DFT results

According to rVV10, Co3NiS8 [C2/m, #12] has a cell volume (24 atoms) of 379.6 Å³ and a volume per atom of 15.81 Å³.

According to r2SCAN+U, CaTi2O4 [Cmcm, #63] has a conventional cell volume of 309.7 Å³ and a number of atoms in the cell of 28.

At the GGA-PBEsol level, Hg4S2SeTe [Amm2] shows a cell volume of 454.4 Å³ and a number of atoms in the cell of 16.

At the r²SCAN level, ScMg2Sn [P4/mmm, #123] shows a cell volume V of 86.68 Å³ and a number of atoms in the cell of 4.

At the r2SCAN+rVV10 level, Cs2LiCdBr5 [Cmc21, #36] shows a conventional cell volume (36 atoms) of 1253 Å³.

According to r²SCAN, ZnBeTe2 [Pna21, #33] has a unit cell volume of 406.9 Å³ and a number of atoms in the cell of 16.

According to vdW-DF2, Sc3InO [Pm-3m, #221] has a unit cell volume of 93.37 Å³ and a number of atoms in the cell of 5.

At the r²SCAN level, BaCu3Si2 [C2/m, #12] shows a unit cell volume (Z = 4) of 454.1 Å³.